Computed values

HISS predicts that tetragonal CoZr$_{2}$ (space group I4/mcm) has a lowest optical phonon at the zone centre (negative if imaginary) of 94.09 cm⁻¹.

HSE06 gives cubic InCu$_{2}$Ta (space group Fm-3m) (+3% biaxial strain in the (110) plane) a lowest optical phonon at the zone centre (negative if imaginary) of 114.1 cm⁻¹.

r2SCAN predicts that Al3PSb2 (space group P3m1) (on the lattice of Ga3PSb2) has a lowest optical phonon at the zone centre (negative if imaginary) of 35.88 cm⁻¹.

PBEsol predicts that hexagonal NiCoBa$_{2}$Sb$_{2}$ (space group P-6m2) has a lowest optical phonon at the zone centre (negative if imaginary) of 58.45 cm⁻¹.

PBEsol predicts that orthorhombic CuNiLa$_{2}$ (space group Amm2) (on the lattice of La2PdCu) has a lowest optical phonon at the zone centre (negative if imaginary) of 65.01 cm⁻¹.

PBEsol predicts that trigonal ordered Mg$_{0.5}$Zn$_{0.5}$S$_{0.25}$Se$_{0.75}$ (space group P3m1) (+2% uniaxial strain along [11-20]) has a lowest optical phonon at the zone centre (negative if imaginary) of 36.29 cm⁻¹, a mean electronic relative permittivity of 5.780 and a long-wavelength refractive index (mean over directions) of 2.404.

PBEsol gives NaScTe2 (space group P63/mmc) a lowest optical phonon at the zone centre (negative if imaginary) of 24.08 cm⁻¹.

r2SCAN gives rhombohedral ordered Si$_{0.375}$Ge$_{0.625}$ (space group R3m) a lowest optical phonon at the zone centre (negative if imaginary) of 59.51 cm⁻¹, a mean lattice thermal conductivity at 300 K of 41.46 W/(m K), a lattice thermal conductivity across the c axis at 300 K of 48.79 W/(m K) and a mean lattice thermal conductivity at 300 K with a single isotope of each element of 46.61 W/(m K).